DFT results

According to WC, VCuAl (#107) has a cell volume V (6 atoms) of 77.52 Å³ and a volume per atom of 12.92 Å³.
According to DFT-PBEsol, KAlZr2O6 (Pmmm) has a cell volume V (10 atoms) of 142.5 Å³.
According to DFT-r2SCAN, WNiRh (#44) has a cell volume V of 79.68 Å³ and a number of formula units Z of 2.
According to DFT (LDA), SnPb₂ZnSeTe₃ (#6) has a cell volume V (Z = 1) of 233.6 Å³.